First-principles data

Task: estimate the G₀W₀@r2SCAN+U result for Cu2Cd3O5 (C2/c) (start: r²SCAN+U).
Answer: conduction-band-edge exchange splitting Δex (G₀W₀/r²SCAN+U) 0.20 eV and valence band edge spin splitting (G0W0 on r2SCAN+U) 0.77 eV

Task: estimate the HSE06 + spin-orbit coupling result for holes in the valence band of Ag4HgGe2S7 (Cc).
Answer: absolute Seebeck coefficient S(T = 300 K) at doping level N = 1e+18 cm⁻³ 586 uV/K, absolute Seebeck coefficient S(T = 300 K) at doping level N = 1e+19 cm⁻³ 388 uV/K, absolute Seebeck coefficient S(T = 300 K) at doping level N = 1e+20 cm⁻³ 195 uV/K and absolute Seebeck coefficient S(T = 300 K) at doping level N = 1e+21 cm⁻³ 41 uV/K

Q: What does MS2 give for NbFeCoGa (F-43m)?
A: The calculated band gap is 0.00 eV.

Q: What does DFT-r2SCAN give for Sr2YbTaO6 (P2_1/c)?
A: The maximum altermagnetic splitting ΔE_max is 0.15 eV, the average altermagnetic (AM) splitting of opposite-spin bands is 0.018 eV and the E(lowest non-altermagnetic order) − E(lowest altermagnetic order) is -0.1 meV per magnetic atom.